Calculated properties

According to r2SCAN, Sc3PN (space group Cmcm) has an interstitial electron count per f.u. of 0.20. According to r2SCAN, Ba5AgGa2 (space group I4/mcm) has an interstitial electron count per f.u. of 0.10. At the r2SCAN level, Sr5PdAu2 (space group I4/mcm) shows an interstitial electron count per f.u. of 0.13. According to r2SCAN, Sc6Al2C (space group Fm-3m, No. 225) has an interstitial electron count per f.u. of 0.71.